First-principles data

DFT (r2SCAN) predicts that Ru-99 Mossbauer data on triclinic RuCoBaO5 (space group P-1, no. 2) has a mean isomer shift against Ru metal of 0.04 mm/s.
DFT (r2SCAN) gives Ru-99 Mossbauer data on tetragonal Ru5NbSc4 (space group P4/mmm, no. 123) a mean isomer shift against Ru metal of -0.08 mm/s.
DFT (r2SCAN) predicts that Ru-99 Mossbauer data on rhombohedral Ru3V3Si2 (space group R3m, no. 160) has a mean isomer shift against Ru metal of -0.27 mm/s.
DFT (r2SCAN) predicts that the 99Ru Mössbauer spectrum of ZrTi2Ru3 (space group P4/mmm) has a mean isomer shift against Ru metal of 0.00 mm/s.
DFT (r2SCAN) predicts that Ru-99 Mossbauer data on tetragonal Ru5Ti2SiB2 (space group P4/mbm, no. 127) has a mean isomer shift against Ru metal of -0.19 mm/s.